Calculated properties

PET-OMAD-S (machine-learned potential) predicts that CaIn2Te4 (space group I422) (-1.5% biaxial strain in the (001) plane) has an energy relative to the unstrained cell of 2.579 meV/atom and a mean in-plane stress, positive in tension of -0.851 GPa.
HSEsol gives Hf$_2$PdSi$_2$ (space group Immm, No. 71) (at p = 1.5 GPa) a density of states within about 0.2 eV of the Fermi level of 0.392 states/eV per atom.
DFT-r2SCAN gives CaBi$_2$InO$_6$ (space group R3, No. 146) a mean Bader basin volume (Ca) of 11.9 Å³, a mean Bader basin volume (Bi) of 17.8 Å³, a mean Bader basin volume (In) of 12.3 Å³ and a mean Bader basin volume (O) of 14.7 Å³.
DFT-r2SCAN gives V$_8$Fe (space group I4/mmm, No. 139) a width of hyperbolic range of 0.00 eV and a mean interband ε2 from 800 to 2500 nm of 42.
HSE12 predicts that a neutral Mn vacancy in TiMnGaC (space group P-6m2) (32-atom cell) has a density of states within about 0.4 eV of the Fermi level of 0.302 states/eV per atom, a spin polarisation near the Fermi level of 12.89 %, a net spin moment of the cell of 19.47 μB and a largest spin moment on one atom of 3.316 μB.
DFT-r2SCAN gives Y$_4$Al$_2$O$_9$ (space group P2$_1$/c, No. 14) a shear modulus of 70 GPa and a Young's modulus of 181 GPa.
DFT-r2SCAN predicts that Mg$_2$PdAg$_5$ (space group Pbam, No. 55) has a width of hyperbolic range of 0.00 eV and a mean interband ε2 from 800 to 2500 nm of 21.
DFT-HSE06 predicts that NbCo2B4 (space group Immm) (on the lattice of CrCo2B4) has a calculated band gap of 0.00 eV.
Boltzmann equation in r2SCAN+rVV10 gives CuIn3Se5 (space group P1) a share of the lattice thermal conductivity that is tunnelling between modes at 300 K by the Boltzmann equation in r2SCAN of 3.00 %, a ratio of the best direction's lattice thermal conductivity to the worst's at 300 K by the Boltzmann equation in r2SCAN of 1.20, a lattice thermal conductivity in its worst direction at 300 K by the Boltzmann equation in r2SCAN of 3.00 W/(m K), a mean width of the phonons, as a share of their frequency, at 300 K by the Boltzmann equation in r2SCAN of 1.90 % and a mean lattice thermal conductivity at 300 K by the Boltzmann equation in r2SCAN of 3.26 W/(m K).
DFT-r2SCAN gives LaIrSn$_3$ (space group I4mm, No. 107) a colour CIELAB (L*) of 78, a colour CIELAB (a*) of 1, a colour CIELAB (b*) of 0.00 and a colour CIELAB (C*) of 1.
r2SCAN+U gives CuCo3(PO4)4 (space group Pm) (at 600 K) a median speed (heat carriers along the worst direction) of 1.9 km/s and a median lifetime (heat carriers along the worst direction) of 2.3 ps.
DFT-r2SCAN gives Zr$_2$Co$_2$Zn (space group Immm, No. 71) a field gradient Vzz (Zr) of 1.97 ×10²¹ V/m², a field gradient's asymmetry (Zr) of 0.39, a quadrupole coupling size (Zr) of 8.38 MHz, a highest NQR line (Zr) of 2.44 MHz, a field gradient Vzz (Co) of -0.92 ×10²¹ V/m² and a field gradient's asymmetry (Co) of 0.94.
DFT-HSE06 gives NaPuTe$_2$ (space group R$\bar{3}$m, No. 166) a calculated band gap of 1.15 eV.
SevenNet-0 (machine-learned potential) gives WMo3N4 (space group C2/m) (-2% uniaxial strain along [001]) an energy relative to the unstrained cell of 3.974 meV/atom and a uniaxial stress, positive in tension of -6.465 GPa.
DFT-r2SCAN gives Ba$_2$IrN$_2$ (space group I4/mmm, No. 139) a unscreened plasma energy of free electrons of 2.08 eV, a least unscreened plasma energy over polarisations of 2.01 eV, a sunlight absorbed by an opaque piece of 74 %, a daylight through a 10 nm film of 71 % and a mean interband ε2 from 800 to 2500 nm of 3.0.
r2SCAN shifted to the HSE06 gap gives Rb$_3$Al$_2$(PO$_4$)$_3$ (space group Cmc2$_1$, No. 36) a refractive index at long wavelengths of 1.51, an electronic permittivity of 2.27, a refractive index at 589 nm of 1.52, a birefringence at long wavelengths of 0.007, a birefringence at 589 nm of 0.007 and a Abbe number of 83.